DFT results

MgZn3O4 [P-43m, #215] | PBEsol | cell volume V 94.41 Å³ | number of formula units Z 1 | volume per atom 11.80 Å³
Ti5GaSb2 [I4/mcm, #140] | r2SCAN | unit cell volume (32 atoms) 563.5 Å³
Al5As3SeS2 [Pmc21, #26] | r2SCAN+rVV10 | unit-cell volume 507.5 Å³ | number of atoms in the cell 22 | volume per atom 23.07 Å³
CaBe2P2 [P-3m1, #164] | r2SCAN | volume of the unit cell 80.10 Å³ | number of formula units Z 1
ZrTi4VN6 [P3m1, #156] | HSE12 | cell volume V (12 atoms) 114.3 Å³
Cs2Sb2OTe3 [P1, #1] | r2SCAN | cell volume V (8 atoms) 330.3 Å³
MoHfP2 [P-3m1, #164] | SevenNet-l3i5 (machine-learned potential) | volume of the conventional unit cell (Z = 1) 66.28 Å³
Fe2Co5Pd5 [C2/m, #12] | PBEsol | volume of the unit cell (24 atoms) 300.4 Å³
LiAlO2 [P41212] | revPBE | unit cell volume (16 atoms) 176.5 Å³
Mg2Hg2STe3 [P3m1, #156] | HSE06 | unit cell volume 255.8 Å³ | number of formula units Z 1 | volume per atom 31.97 Å³
Cs2PdF6 [P-3m1, #164] | HSE06 | cell volume (Z = 1) 175.8 Å³
BiVSi2S2 [P4mm, #99] | PBE | unit-cell volume 106.6 Å³ | number of atoms in the cell 6